Computed values

HSE06 predicts that MnTi2O5 (No. 15) has a computed band gap Eg of 2.24 eV.
SCAN+rVV10 gives CaMg2CdSe4 (No. 69) (remark: doubtful) an orientationally averaged effective hole mass (harmonic average) of 0.469 mₑ.
r2SCAN predicts that the Mg6GeO8 (100) surface (No. 225) (top layer O, then Mg4O2, from the bulk band edges) has a surface electron affinity (EA) of 0.84 eV.
DD-RSH-CAM gives an oxygen vacancy in Y4Zr3O12 (No. 2) (2i site at (0.17, 0.43, 0.57)) (remark: further charges may be stable) a (+2/+1) charge transition level above the VBM of 4.75 eV, a (+2/+1) charge transition level below the CBM of 2.41 eV, a (+1/0) charge transition level above the VBM of 5.07 eV, a (+1/0) charge transition level below the CBM of 2.09 eV, a (0/-2) charge transition level above the VBM of 6.12 eV and a (0/-2) charge transition level below the CBM of 1.04 eV.
r²SCAN + spin-orbit coupling predicts that Rb3K2InBr6 (C2/m) has a VB spin splitting of 0.00 meV, a valence-band spin-splitting coefficient α of 0.00 eV Å, an energy separation of the spin-split conduction bands of 0.00 meV and a CB spin-splitting coefficient α of 0.00 eV Å.
r²SCAN + spin-orbit coupling gives Ca2AuO2Cl (No. 166) a VB spin splitting of 0.00 meV, a valence-band spin-splitting coefficient α of 0.00 eV Å, an energy separation of the spin-split conduction bands of 0.00 meV and a CB spin-splitting coefficient α of 0.00 eV Å.
r2SCAN predicts that TaRuRhIr (No. 47) has an absolute value of the nuclear quadrupole coupling constant of tantalum of 204 MHz and a max. NQR freq. (Ta) of 40.1 MHz.
r²SCAN and r²SCAN+rVV10 gives AsTeSe2 (No. 1) (remark: signs depend on the cell's orientation) a Pockels coefficient r22 of -0.44 pm/V, a Pockels coefficient r61 of -0.42 pm/V, a Pockels coefficient r23 of 0.28 pm/V, a Pockels coefficient r51 of 0.26 pm/V, a Pockels coefficient r42 of 0.20 pm/V and a Pockels coefficient r13 of 0.09 pm/V.
r2SCAN predicts that TiRhPt4 (No. 12) has an optical dielectric constant (real part, 633 nm) of -6.1 and an imaginary permittivity ε″ at 633 nm of 35.
r2SCAN gives ordered CaMg0.5Zn2.5 (No. 63) an Im ε_inter at ħω = 0.5 eV of 125, an Im ε_inter at ħω = 0.75 eV of 71, an Im ε_inter at ħω = 1 eV of 43, an Im ε_inter at ħω = 1.25 eV of 28, an Im ε_inter at ħω = 1.5 eV of 19 and an Im ε_inter at ħω = 2 eV of 10.
LDA gives ordered Mg0.5Cd0.25Zn0.25Te (No. 5) (remark: doubtful: it includes the strain energy of another functional's geometry) an energy per atom referenced to the P-4m2 atomic arrangement of -3.928 meV per atom.
r2SCAN predicts that Ta2NbB4 (Immm) has a mean net atomic charge of Ta from Bader analysis of 1.16 e, a mean net atomic charge of Nb from Bader analysis of 1.42 e and a mean net atomic charge of B from Bader analysis of -0.94 e.
r2SCAN predicts that Mg2Pd3Al9 (C2/c) has a mean net atomic charge of Mg from Bader analysis of 1.60 e, a mean net atomic charge of Pd from Bader analysis of -3.77 e and a mean net atomic charge of Al from Bader analysis of 0.90 e.
r2SCAN gives MgZn2In2O6 (R3m) (-2% biaxial strain in the (11-20) plane) a cell length c of 40.71 angstrom, a density ρ of 5.811 g/cm³, an average nearest-neighbour interatomic distance of 1.982 angstrom, a smallest first-neighbour distance of oxygen of 1.905 angstrom, a maximum first-shell O–neighbour separation r_max of 2.218 angstrom and a perpendicular strain ε⊥ along the (11-20) normal of 2.222 %.
r2SCAN gives MoFe14Ge (No. 65) a ρλ along the worst axis of 23.5 ×10⁻¹⁶ Ω m² and a transport spin polarization Pt of 37 %.
GAM gives SnGeSi4 (I-4m2) a compression modulus of 75 GPa.